PET-OMat-S (machine-learned potential) run on Ba2Al3GaSe8 in Pm, No. 6 finished: volume of the conventional unit cell = 422.7 Å³, number of formula units Z = 1, volume per atom = 30.19 Å³